| crystal | space group | method | result |
|---|---|---|---|
| KCaP3O9 | P-6c2 | DFT-r2SCAN | cell volume (Z = 2) 419.2 Å³ |
| InTa3 | P4/mmm | r2SCAN+rVV10 | volume of the conventional unit cell (Z = 1) 74.04 Å³ |
| NbRh3 | Pm-3m | PET-OMat-S (machine-learned potential) | cell volume 59.25 Å³; number of formula units Z 1 |
| Sc5GeTe5 | C2/m | r2SCAN+rVV10 | volume of the unit cell (Z = 2) 576.8 Å³ |
| AuAg | R-3m | DFT-r2SCAN | cell volume (hexagonal axes, Z = 3) 104.3 Å³ |
| AuNb | Cmme | DFT-r2SCAN | cell volume V (8 atoms) 141.3 Å³ |
| AuAg3CsRbP2 | Cm | HISS+SOC | volume of the conventional unit cell (Z = 2) 529.8 Å³ |
| SbS | P-3m1 | DFT (LDA) | unit cell volume 285.0 Å³; number of formula units Z 6 |
| IrRh2S8 | P-1 | DFT-PBEsol | unit-cell volume (11 atoms) 177.2 Å³; volume per atom 16.11 Å³ |
| TaTiYO6 | P312 | DFT-r2SCAN | cell volume V 111.9 Å³; number of atoms in the cell 9 |
| CoTa2W | R-3m | EAM (force field) | volume of the conventional unit cell (hexagonal axes) 188.1 Å³; number of formula units Z 3 |
| InAlNi2Ta2 | P-4m2 | DFT-r2SCAN | unit cell volume 99.71 Å³; number of formula units Z 1 |